r2SCAN+rVV10 shifted to the HSE06 gap gives C5H6AgN3O2 (space group Fdd2, #43) a refractive index in the long-wavelength limit of 1.78, a high-frequency dielectric constant ε$_∞$ of 3.18, a refractive index at a wavelength of 589 nm of 1.85, a Δn (long-wavelength limit) of 0.272, a birefringence at a wavelength of 589 nm of 0.295 and a V$_d$ of 15.
r2SCAN+rVV10 shifted to the HSE06 gap gives TiSeO$_3$F$_2$ (space group P2$_1$/c) a refractive index in the long-wavelength limit of 1.92, a high-frequency dielectric constant ε$_∞$ of 3.70, a refractive index at a wavelength of 589 nm of 1.98, a Δn (long-wavelength limit) of 0.142, a birefringence at a wavelength of 589 nm of 0.157 and a V$_d$ of 23.
r2SCAN shifted to the HSE06 gap predicts that AgSe$_2$O$_5$ (space group Pbcn) has a refractive index in the long-wavelength limit of 2.41, a high-frequency dielectric constant ε$_∞$ of 5.83, a refractive index at a wavelength of 589 nm of 2.39, a Δn (long-wavelength limit) of 0.197, a birefringence at a wavelength of 589 nm of 0.149 and a direct absorption onset at α = 1 μm⁻¹ of 1.62 eV.
r2SCAN+U shifted to the HSE06 gap predicts that RaEuCuFeO$_5$ (space group P4mm) has a refractive index in the long-wavelength limit of 2.21, a high-frequency dielectric constant ε$_∞$ of 4.91, a refractive index at a wavelength of 589 nm of 2.33, a Δn (long-wavelength limit) of 0.254, a birefringence at a wavelength of 589 nm of 0.352 and a V$_d$ of 11.
r2SCAN+rVV10 shifted to the HSE06 gap gives C14H10O2N4 (space group P-1) a refractive index in the long-wavelength limit of 1.81, a high-frequency dielectric constant ε$_∞$ of 3.29, a refractive index at a wavelength of 589 nm of 1.87, a Δn (long-wavelength limit) of 0.316, a birefringence at a wavelength of 589 nm of 0.347 and a V$_d$ of 22.
r2SCAN+rVV10 shifted to the HSE06 gap predicts that C$_{10}$H$_{16}$N$_2$O$_3$S$_4$ (space group C2/c) has a refractive index in the long-wavelength limit of 1.86, a high-frequency dielectric constant ε$_∞$ of 3.46, a refractive index at a wavelength of 589 nm of 1.93, a Δn (long-wavelength limit) of 0.264, a birefringence at a wavelength of 589 nm of 0.321 and a V$_d$ of 16.
r2SCAN+U shifted to the HSE06 gap gives Sr$_2$MnSnO$_6$ (space group P4/mmm) a refractive index in the long-wavelength limit of 2.27, a high-frequency dielectric constant ε$_∞$ of 5.13, a refractive index at a wavelength of 589 nm of 2.60, a Δn (long-wavelength limit) of 0.124, a birefringence at a wavelength of 589 nm of 0.439 and a direct absorption onset at α = 1 μm⁻¹ of 2.24 eV.
r2SCAN+U shifted to the HSE06 gap gives Li$_2$MgCoCl$_6$ (space group R3) a refractive index in the long-wavelength limit of 1.76, a high-frequency dielectric constant ε$_∞$ of 3.11, a refractive index at a wavelength of 589 nm of 1.79, a Δn (long-wavelength limit) of 0.002, a birefringence at a wavelength of 589 nm of 0.004 and a V$_d$ of 43.